Simulation summary

Q: What does LAK give for Cs2Mg2PAs (P4mm)?
A: The cell volume per atom is 30 Å³ per atom.

Q: What does r2SCAN meta-GGA give for tetragonal Zr2NbAu (P4/mmm, No. 123)?
A: The unscreened free-carrier plasma energy ħω_p is 5.14 eV, the lowest principal unscreened plasma frequency is 4.72 eV, the lowest bulk plasmon energy is 10.87 eV, the −ε1/ε2 at 633 nm is 0.27, the opaque-surface solar absorptance α_sol is 37 % and the fraction of daylight transmitted by a 10-nm-thick film is 24 %.